Calculated properties

According to DFT (r2SCAN), CrWN2 in P-3m1 has a highest magnetic moment on any atom of 2.15 μ_B, a magnetisation μ0M of 0.00 T, a magnitude of the spin polarisation P at the Fermi energy of 0.00 % and an energy change from FM to the most stable non-FM ordering of -261 meV per magnetic atom. According to r²SCAN+U, AlMn2CuO6 in #73 has a calculated Eg (direct) of 0.53 eV. According to DFT (r2SCAN), Zn3Sc2 in #63 has a mean Bader effective charge QB of Sc of 1.44 e and a mean Bader effective charge QB of Zn of -0.96 e. According to r²SCAN+rVV10 shifted to the HSE06 gap, PbTl2CsBr5 in #71 has a direct absorption edge (α = 1 μm⁻¹) of 3.08 eV, a calculated E_onset − Eg of 0.02 eV, a direct absorption edge (α = 10 μm⁻¹) of 3.47 eV, a direct-transition absorption coefficient α(589 nm) of 0.00 per μm and a limiting efficiency of a 0.5-micrometre-thick solar cell based on the direct absorption spectrum of 3.7 %. At the HSE06 with spin–orbit coupling level, holes in Hg2Cr2O8·H2O in #15 shows a thermoelectric power at 900 K and a carrier density of 1e+18 cm⁻³ of 798 μV K⁻¹, a thermoelectric power at 900 K and a carrier density of 1e+19 cm⁻³ of 600 μV K⁻¹, a thermoelectric power at 900 K and a carrier density of 1e+20 cm⁻³ of 401 μV K⁻¹ and a thermoelectric power at 900 K and a carrier density of 1e+21 cm⁻³ of 202 μV K⁻¹. According to DFT (PBEsol), In4PSb3 in #160 (ε_biax = -1.5% in the (0001) plane) has a volume per atom of 32 Å³ per atom. According to r²SCAN+rVV10, ZnHoCsTe3 in #63 has a bulk modulus divided by modulus of rigidity of 1.54, a speed of longitudinal sound waves of 2.73 km s⁻¹, a S-wave velocity VS of 1.61 km s⁻¹, a mean sound speed of 1.79 km s⁻¹, a θD of 162 K and a κL,min of 0.31 W/(m·K). According to r²SCAN+rVV10, In4SbAs3 in #215 has a quadrupole asymmetry parameter for arsenic of 0.00, an absolute value of the nuclear quadrupole coupling constant of arsenic of 22.8 MHz and a highest ν_NQR(As) of 11.4 MHz. At the r²SCAN+rVV10 with HSE06 band edges level, P3121 IrGe4(10-11) on F-43m GaN(110) (remark: this method failed a lab check: a barrier's change between two metals on one substrate) shows an n-type barrier height of 0.94 eV and a p-type barrier height of 2.06 eV. According to r²SCAN+rVV10, In2Mg3Se6 in #146 has a Mg-projected mean phonon frequency of 251 cm^-1, an In-projected mean phonon frequency of 123 cm^-1 and a Se-projected mean phonon frequency of 137 cm^-1. According to DFT (r2SCAN), AlNi5Mg2B2 in #127 has a nickel 3d occupation number per atom of 8.9, a normalized first moment of the occupied Ni 3d projected density of states about EF of -2.50 eV, an aluminum 3p occupation number per atom of 2.7, a normalized first moment of the occupied Al 3p projected density of states about EF of -3.80 eV, a boron 2p occupation number per atom of 2.9 and a normalized first moment of the occupied B 2p projected density of states about EF of -4.63 eV. According to r²SCAN+rVV10, melt-quenched amorphous Se0.51Ge0.35Sb0.14 (remark: a learned potential made the glass) has a density of 4.874 g/cm3, a Young modulus of 25.406 GPa, a mean coordination number (MCN) of 2.897, a mean bond length ⟨d⟩ of 2.524 angstrom and a formation energy E_f of -0.124 eV atom⁻¹. According to r²SCAN+U, Y2NiMnO6 in C2/m has a C11 of 291 GPa, a C12 of 100 GPa, a C13 of 146 GPa, a C22 of 301 GPa, a C23 of 138 GPa and a C33 of 315 GPa. At the DFT (r2SCAN) level, HfMg30CaO32 in #123 shows a size of the spin moment per hafnium atom with spin-orbit interaction included of 0.43 μ_B. At the r²SCAN+rVV10 level, Y8SiTe3Se3 in #166 shows an yttrium 4d occupation number per atom of 2.2, a normalized first moment of the occupied Y 4d projected density of states about EF of -2.97 eV, a silicon 3p occupation number per atom of 3.2, a normalized first moment of the occupied Si 3p projected density of states about EF of -2.16 eV, a tellurium 5s occupation number per atom of 1.6 and a normalized first moment of the occupied Te 5s projected density of states about EF of -12.66 eV. At the r²SCAN with HSE06 band edges level, substitutional carbon on the arsenic site in luzonite-type AlGa3As4 shows a trap level Et − Ev (0/-) of 0.04 eV and a trap depth Ec − Et (0/-) of 1.62 eV. At the r²SCAN+rVV10 level, Sn3PbTe4 in #65 shows a hole effective mass along the c axis of 0.033 m_e, a m*h,b of 0.037 m_e and an a-axis hole effective mass of 0.038 m_e. When Pb0.25Sn0.75Te (alloy) is measured, the hole mass is 0.316 m_e (6.5e+20 carriers per cm³, 77 K, electric susceptibility mass, p-type, infrared reflectivity). When Pb0.25Sn0.75Te (alloy, NaCl type, Fm-3m) is measured, the hole mass is 0.316 m_e (6.5e+20 carriers per cm³, 77 K, susceptibility mass, p-type, Drude fit, infrared reflectivity). At the DFT (PBEsol) level, Y substituting for Ba (site 1 of 2) in Ba2ZnO3 in C2/c (1 in 8) shows an energy of substitution of 0.3 eV. At the r²SCAN+rVV10 level, CsCl-type EuSe shows a magnetisation μ0M of 1.60 T and a spin polarization at EF of 100 %. In the lab, EuSe (Fm-3m) shows a saturation magnetisation of 1.32 T. At the DFT (r2SCAN) level, InIr2Ta2Sb in #122 shows a compression modulus of 195 GPa. According to DFT (PBEsol), Zn4TeSSe2 in #6 has a density of 5.248 g/cm3, an average nearest-neighbor distance of 2.403 angstrom, a lattice parameter a of 6.581 angstrom, a b lattice parameter of 4.010 angstrom, a c-axis lattice parameter of 6.943 angstrom and a β (conventional cell) of 90.00 °. At the r²SCAN+rVV10 level, CdZn4Te4S in Imm2 shows an a-axis hole effective mass of 0.16 m_e, a hole effective mass along the c axis of 0.61 m_e and a m*h,b of 28 m_e. According to DFT (r2SCAN), Sn2CrSe4 in #55 has a mean atoms-in-molecules (AIM) basin volume for Cr of 11.0 Å3, a mean atoms-in-molecules (AIM) basin volume for Sn of 24.8 Å3 and a mean atoms-in-molecules (AIM) basin volume for Se of 29.6 Å3. According to DFT (r2SCAN), CoFeMn2P2 in #26 has a maximum ρλ over the transport axes of 102 ×10⁻¹⁶ Ω m². According to hybrid DFT (HSE06), migration of the arsenic interstitial in ordered ferroelectric ZrHfO4 (charge state +5) has an E_mig along [1 0 0] of 2.76 eV. According to DFT (r2SCAN), Al3LaO6 in #15 has a high-frequency dielectric constant of 3.10, an ionic contribution to the dielectric constant of 7.60, a refractive index (RI) of 1.76, an optical birefringence of 0.069, an optical reflectivity at photon energies below Eg of 0.076 and an electronic polarizability volume of 12.8 Å³ per formula unit. At the DFT (r2SCAN) level, AgCuHgSiSe4 in I-4 shows a C11 of 78.8 GPa, a C12 of 52.5 GPa, a C13 of 52.0 GPa, a C33 of 70.9 GPa, a C44 of 25.5 GPa and a C66 of 26.9 GPa. At the AM05 level, YCu2Al3 in P6/mmm shows a volume per atom of 16 Å³ per atom. At the DFT (r2SCAN) level, Zr3HgN2 in #187 shows a density of 8.97 g/cm3, a cohesive energy per atom of 5.86 eV atom⁻¹ and a total density of states (TDOS) at EF of 0.686 per eV per atom. According to DFT (r2SCAN), ZrHf2MgN4 in #74 has a reflectivity for light of wavelength 450 nm of 5 %, a reflectivity for light of wavelength 550 nm of 55 %, a reflectivity for light of wavelength 633 nm of 67 % and a reflectivity for light of wavelength 650 nm of 69 %. At the r²SCAN+rVV10 level, KLaTeSe in R3m shows a calculated VBM–CBM gap of 2.0 eV. At the r²SCAN+rVV10 level, ScTl2LiCl6 in #225 shows a modulus of rigidity of 17.1 GPa, a Young modulus of 43.7 GPa, a Poisson coefficient of 0.28, a density of 4.58 g/cm3, a bulk modulus (K) of 32.5 GPa and an AU of 0.00. In experiments on ScTl2LiCl6 (phase not stated), the density is 4.43 g/cm³ (single crystal, undoped).